DFT results

- monoclinic AgP2 (P21/c): r2SCAN mean on site force constant (Ag) 58 N/m, mean on site force constant (P) 194 N/m
- monoclinic Ta6S: r2SCAN elastic constant (C44) 70.5 GPa, elastic constant (C55) 106 GPa, elastic constant (C66) 88.2 GPa, elastic constant (C15) 5.2 GPa, elastic constant (C25) -8.0 GPa, elastic constant (C35) -7.4 GPa
- 4H-SiC, ruthenium at an interstitial site: r2SCAN with HSE06 band edges zero phonon line (hole capture at charge +1) 2.20 eV, relaxation energy (hole capture at charge +1) 0.27 eV, mean phonon energy (hole capture at charge +1) 93 meV, lower bound on the Huang Rhys factor (hole capture at charge +1) 3.0, classical barrier to nonradiative capture (hole capture at charge +1) 3.38 eV, emission peak if radiative (hole capture at charge +1) 1.92 eV
- orthorhombic KFeS2 (Pbca), (001) facet: r2SCAN surface ionization energy 5.0 eV